{"compound": "AgO₈S₂Sc", "space_group": "#12", "method": "DFT (PBEsol)", "cell volume [Å³]": 341.5, "number of atoms in the cell": 24}
{"compound": "Ca₂Cl₇Cs₂K", "space_group": "#139", "method": "r2SCAN+rVV10", "cell volume (24 atoms) [Å³]": 781.2}
{"compound": "stannite-type CdCu₂Se₄Sn", "method": "DFT (PBE)", "cell volume (Z = 2) [Å³]": 407.2}
{"compound": "BiO₂S₄Sb₃", "space_group": "#8", "method": "r2SCAN meta-GGA", "cell volume (Z = 2) [Å³]": 461.3, "volume per atom [Å³]": 23.07}